Q: What does PBEsol give for hexagonal diamond silicon?
A: The unit cell volume is 80.06 Å³, the number of atoms in the cell is 4 and the volume per atom is 20.01 Å³.

Task: estimate the PBEsol result for aluminum gallium nitride (AlGa2N3) (space group Imm2).
Answer: cell volume 132.8 Å³ and number of atoms in the cell 12